First-principles data

Crystal, Space group, measured, Method, Result
NpRb3Cl7, Cm, -, r²SCAN+rVV10, ΔE_hull 61 meV per atom; cohesive energy 3.77 eV per atom; density ρ 3.39 g cm⁻³; ΔHf (incl. SOC) -2.263 eV per atom
C32H28Br2N8O2, P-1, -, r²SCAN+rVV10, ΔE_hull 305 meV per atom; cohesive energy 4.98 eV per atom; density ρ 1.57 g cm⁻³
Cs2LaGdO4, P-3m1, -, r²SCAN, ΔE_hull 16 meV per atom; cohesive energy 5.37 eV per atom; density ρ 6.46 g cm⁻³
V2PuBaO8, C2/m, -, r²SCAN+U, ΔE_hull 26 meV per atom; density ρ 4.94 g cm⁻³
V2SbP3O12, C2/c, -, r²SCAN+U, ΔE_hull 59 meV per atom; density ρ 3.64 g cm⁻³; ΔHf (incl. SOC) -2.362 eV per atom
C4H6ON2S2, P-1, -, r²SCAN+rVV10, ΔE_hull 267 meV per atom; cohesive energy 4.34 eV per atom; density ρ 1.61 g cm⁻³
hilgardite-1A (Ca2B5O9Cl·H2O), P1, "density 2.71 g/cm³ (hilgardite, triclinic, single crystal)", r²SCAN, ΔE_hull 0.0 meV per atom; cohesive energy 6.05 eV per atom; density ρ 2.68 g cm⁻³
MoWS4, P-3m1, -, r²SCAN+rVV10, ΔE_hull 0.0 meV per atom; cohesive energy 5.40 eV per atom; density ρ 6.24 g cm⁻³; ΔHf (incl. SOC) -0.941 eV per atom
MgKCsF4, I4mm, -, r²SCAN, ΔE_hull 24 meV per atom; cohesive energy 4.31 eV per atom; density ρ 3.77 g cm⁻³
MnCs2Br5, P4/mmm, -, r²SCAN+U+rVV10, ΔE_hull 36 meV per atom; density ρ 4.03 g cm⁻³
La2(HPO3)3·H2O, C2/c, -, r²SCAN, ΔE_hull 31 meV per atom; cohesive energy 5.18 eV per atom; density ρ 3.66 g cm⁻³
CaAlH5, P21/c, -, r²SCAN, ΔE_hull 0.0 meV per atom; cohesive energy 2.85 eV per atom; density ρ 1.73 g cm⁻³
WTiCa2O6, P-1, -, r²SCAN+U, ΔE_hull 70 meV per atom; density ρ 5.79 g cm⁻³
C2H6BiN9OS, P-1, -, r²SCAN+rVV10, ΔE_hull 437 meV per atom; cohesive energy 3.95 eV per atom; density ρ 3.03 g cm⁻³; ΔHf (incl. SOC) 0.124 eV per atom
Cs2RbBAs2, C2/c, -, r²SCAN+rVV10, ΔE_hull 9 meV per atom; cohesive energy 3.00 eV per atom; density ρ 3.85 g cm⁻³
BaSiN2, Pnma, -, r²SCAN, ΔE_hull 91 meV per atom; cohesive energy 5.35 eV per atom; density ρ 5.45 g cm⁻³
LaTl5Se4, C2/m, -, r²SCAN+rVV10, ΔE_hull 18 meV per atom; cohesive energy 3.57 eV per atom; density ρ 7.78 g cm⁻³; ΔHf (incl. SOC) -0.840 eV per atom
In3Na2RbBr6, C2/m, -, r²SCAN+rVV10, ΔE_hull 61 meV per atom; cohesive energy 2.91 eV per atom; density ρ 4.02 g cm⁻³
TcZn2Br8, C2/m, -, r²SCAN+rVV10, ΔE_hull 62 meV per atom; cohesive energy 2.74 eV per atom; density ρ 4.53 g cm⁻³
Au3K5Rb2O2, I4/mmm, -, r²SCAN, ΔE_hull 15 meV per atom; cohesive energy 2.54 eV per atom; density ρ 4.35 g cm⁻³; ΔHf (incl. SOC) -0.700 eV per atom
HfNiTeO6, P-31c, -, r²SCAN+U, ΔE_hull 129 meV per atom; density ρ 7.30 g cm⁻³; ΔHf (incl. SOC) -1.975 eV per atom
YF3, Cmcm, "YF3 (Pnma): cohesive energy 6.14 eV per atom (heats of formation), density 5.07 g/cm³", r²SCAN, ΔE_hull 27 meV per atom; cohesive energy 6.15 eV per atom; density ρ 5.06 g cm⁻³
CdNiIO6, P-31c, -, r²SCAN, ΔE_hull 0.0 meV per atom; cohesive energy 3.46 eV per atom; density ρ 6.12 g cm⁻³; ΔHf (incl. SOC) -0.775 eV per atom
CsRbK2OCl2, I4mm, -, r²SCAN+rVV10, ΔE_hull 19 meV per atom; cohesive energy 3.10 eV per atom; density ρ 2.92 g cm⁻³